Calculated properties

formula, symmetry, method, narrowing of the bands at the Fermi level by G0W0 from r2SCAN [%], occupied bandwidth by G0W0 from r2SCAN [eV], quasiparticle weight Z at the Fermi level by G0W0 from r2SCAN
trigonal LiZr3Te6, P-31m, G0W0 from r²SCAN, -6, 5.48, 0.66